Simulation summary

Within r²SCAN with HSE06 band edges, a sulfur-for-chlorine substitution in LaCN2Cl [P2_1/m] (in equilibrium with the phases into which the crystal would decompose) is found to have a midgap formation energy of 1.22 eV. A gallium-on-phosphorus antisite defect in Ga2Ca3P4 [C2/c] (site 8f at 0.11 0.33 0.48, in the growth that favours it most) was studied in r²SCAN with HSE06 band edges, where its midgap formation energy equals 1.93 eV. A vacancy on the antimony sublattice in Ba3Sb2S7 [C2/c] (site 8f at 0.23 0.03 0.99, in the growth that favours it most) was studied in r²SCAN+rVV10 with HSE06 band edges (remark: further charges may be stable), where its midgap formation energy equals 1.37 eV. Within r²SCAN+rVV10 with HSE06 band edges, Sn on Pt's site in Pt2SnS6 [C2/m] (in the growth that favours it most) is found to have a midgap formation energy of 0.15 eV.